AlP₂ (No. 191) was studied in DFT-r2SCAN, where its cell volume equals 46.73 Å³ and its number of atoms in the cell equals 3.
WICl₃ (No. 15) was studied in r²SCAN+U+rVV10, where its conventional cell volume equals 1137 Å³ and its number of formula units Z equals 8.
Within DFT-r2SCAN, Sr₂Pd₂SiGe₅ (No. 38) is found to have a cell volume of 405.1 Å³ and a number of atoms in the cell of 20.
CuAgZn₄Al₂Se₈ (No. 8) was studied in DFT-PBEsol, where its conventional cell volume equals 726.3 Å³, its number of formula units Z equals 2 and its volume per atom equals 22.70 Å³.
Within HSE12s, Mg₄IrAuIn₂ (No. 187) is found to have a conventional cell volume (Z = 1) of 160.0 Å³.
Within r²SCAN+rVV10, Nb₅Ni (No. 65) is found to have a volume of the unit cell (12 atoms) of 199.4 Å³.
Within DFT-PBEsol, LuPaIr₂ (No. 12) is found to have a cell volume V of 322.7 Å³, a number of formula units Z of 4 and a volume per atom of 20.17 Å³.
Within DFT-r2SCAN, trinickel silicide (No. 139) is found to have a cell volume of 167.0 Å³ and a number of formula units Z of 4.